DFT results

RuCo2Ni2RhAl6 [Pmm2] by BLYP (remark: doubtful: it includes the strain energy of another functional's geometry) => excess enthalpy over a mechanical mixture of Pmm2 RuCo2Ni3Al6 and Pmm2 RuCo2Rh3Al6 1.981 meV/atom